First-principles data

- monoclinic HfZrVS<sub>6</sub> (space group Cm, #8): r2SCAN+D3(BJ) unit cell volume 379.7 Å³, number of atoms in the cell 18